Calculated properties

Compound & Space group & System & Functional & Remark & Result \\
\hline
SrLa$_3$Pd$_8$ & R3m & - & r²SCAN & - & CIELAB lightness L* 76; a* 3; colour coordinate b* 0.00; CIE 1976 a,b chroma 3 \\
La$_6$CoRu$_2$Au & R3 & - & r²SCAN & - & partial DOS of La 5d states at E$_F$ per eV and La atom 0.53; partial DOS of La 4f states at E$_F$ per eV and La atom 0.055; partial DOS of Co 3d states at E$_F$ per eV and Co atom 0.27; partial DOS of Ru 4d states at E$_F$ per eV and Ru atom 0.23; partial DOS of Au 5d states at E$_F$ per eV and Au atom 0.037 \\
Sr$_2$MgSb$_2$ & Cmc2$_1$ & - & r²SCAN and r²SCAN+rVV10 & signs depend on the cell's orientation & linear electrooptic coefficient r23 (ionic term) 1.16 pm/V; linear electrooptic coefficient r42 (ionic term) 0.48 pm/V; linear electrooptic coefficient r51 (ionic term) -0.13 pm/V; linear electrooptic coefficient r33 (ionic term) -0.61 pm/V; linear electrooptic coefficient r13 (ionic term) 0.62 pm/V \\
Pd$_3$B & Pnma & dilute limit of Te doping & r²SCAN & it replaces Pd & enthalpy of solution at saturation 1.76 eV; volume change 9.5 Å³ per solute atom \\
Li2CN2 & I4/mmm & at 300 K & r²SCAN & - & third- to second-order force ratio F$_3$/F$_2$ in percent at classical thermal displacements 17 \\
Mn(OH)Cl & Pnma & - & r²SCAN+U+rVV10 & - & θ$_{CW}$ -12 K \\
Sr$_2$CaPbS$_4$ & P2/m & - & r²SCAN shifted to the HSE06 gap with spin–orbit coupling & - & index of refraction for a-polarized light (589 nm) 2.53; refractive index n for 589 nm light polarised normal to (001) 2.56; refractive index n along [010] at λ = 589 nm 2.57 \\
Ti5Rh2In4 & Pbam & - & r²SCAN & - & average volume per atom 18 Å3/atom \\